Calculated properties

When MgFe2SnO6 (R3) (at T = 600 K) is calculated with r2SCAN+U, the phonon frequency below which 50% of the heat is carried is 75 1/cm and the phonon frequency below which 90% of the heat is carried is 196 1/cm. When Sr2RhF7 (P21/c) (at T = 300 K) is calculated with r2SCAN, the phonon frequency below which 50% of the heat is carried is 36 1/cm and the phonon frequency below which 90% of the heat is carried is 131 1/cm.